{"formula": "SrGaGeH", "sg": "P3m1", "case": "+2% biaxial strain in the (0001) plane", "xc": "vdW-DF-C09", "volume [Å³ per atom]": 19}
{"formula": "trigonal MoO5Tl4", "sg": "P31c", "xc": "r²SCAN", "net magnetic moment [μB per atom]": 0.0}
{"formula": "monoclinic Cl8Cr3V", "sg": "C2/m", "xc": "r2SCAN+rVV10", "formation energy [eV per atom]": -1.5}
{"formula": "zinc-blende BeSe", "sg": "F-43m", "xc": "PW91", "mean electron effective mass [electron masses]": 0.35}